Computed values

At the GGA-PBEsol level, iridarsenite (IrAs2) in P21/c, #14 shows a conventional cell volume (12 atoms) of 209.5 Å³.
At the r²SCAN+rVV10 level, TbS2H in P21/m, #11 shows a volume of the unit cell of 151.9 Å³ and a number of atoms in the cell of 8.
According to GGA-PBE, Sb2O5 in C2/c has a volume of the unit cell (28 atoms) of 339.4 Å³ and a volume per atom of 12.12 Å³.
At the HSE level, LaPtSi3 (lanthanum platinum silicide) in I4mm, #107 shows a cell volume of 181.9 Å³, a number of atoms in the cell of 10 and a volume per atom of 18.19 Å³.
At the HSE12s level, LiAgIn2Se4 (lithium silver indium selenide) in I-4, #82 shows a cell volume V of 436.0 Å³, a number of atoms in the cell of 16 and a volume per atom of 27.25 Å³.
At the GGA-PBE level, Pb2ZrTiO6 in R3m shows a unit cell volume (hexagonal axes, 30 atoms) of 416.0 Å³.
At the PET-OMat-S (machine-learned potential) level, Sc4AlGaN6 (scandium aluminum gallium nitride) in C2/m, #12 shows a unit-cell volume (24 atoms) of 259.5 Å³.
At the r²SCAN level, SrGd2B2N4 in Immm shows a cell volume (Z = 2) of 235.4 Å³.
At the r²SCAN+rVV10 level, Fr2K4Co2O5 (francium potassium cobalt oxide) in P42/mnm, #136 shows a volume of the unit cell (26 atoms) of 536.9 Å³ and a volume per atom of 20.65 Å³.
According to HSE03, W2Ta2C3 (tungsten tantalum carbide) in C2/m, #12 has a unit cell volume (Z = 2) of 163.1 Å³ and a volume per atom of 11.65 Å³.
According to r²SCAN, intermetallic ScMg5Cu3 in C222, #21 has a cell volume V of 652.0 Å³ and a number of atoms in the cell of 36.
According to EAM (force field), fcc Al has a conventional cell volume (4 atoms) of 66.43 Å³.
At the RPBE level, cassiterite (SnO2) shows a volume of the unit cell of 77.17 Å³ and a number of atoms in the cell of 6.
At the r²SCAN level, Zr3C2 (zirconium carbide) in R3m, #160 shows a unit cell volume (hexagonal axes, Z = 3) of 237.3 Å³.
According to GGA-PBEsol, Hf3SnS8 (hafnium tin sulfide) in P2, #3 has a cell volume of 257.5 Å³ and a number of formula units Z of 1.
At the SCAN level, SiGe in P-6m2, #187 shows a cell volume of 84.46 Å³ and a number of formula units Z of 2.
At the GGA-PBE level, HfZr2TiO8 (hafnium zirconium titanium oxide) in P-4m2, #115 shows a unit-cell volume of 134.1 Å³, a number of formula units Z of 1 and a volume per atom of 11.17 Å³.
At the r²SCAN+rVV10 level, SrRuFeO6 (strontium ruthenium iron oxide) in P312, #149 shows a cell volume V (Z = 1) of 116.5 Å³ and a volume per atom of 12.95 Å³.
At the r²SCAN level, Sc2Sr2Ge2O in I4/mmm, #139 shows a unit cell volume (Z = 2) of 316.3 Å³.
At the optPBE-vdW level, Mg5CdTe6 in P31m shows a cell volume (Z = 1) of 418.2 Å³.
At the GGA-PBEsol level, BaCaO4 in C2/m shows a unit cell volume of 174.6 Å³ and a number of formula units Z of 2.
At the r²SCAN+D4 level, La4O4TeS in Cmmm, #65 shows a conventional cell volume of 420.5 Å³, a number of atoms in the cell of 20 and a volume per atom of 21.02 Å³.
At the GGA-PBEsol level, In2B4PSb5 in P3m1, #156 shows a cell volume of 252.5 Å³ and a number of formula units Z of 1.
At the r²SCAN level, Cu2ScAlO4 (copper scandium aluminum oxide) in P-3m1, #164 shows a cell volume (Z = 1) of 90.48 Å³.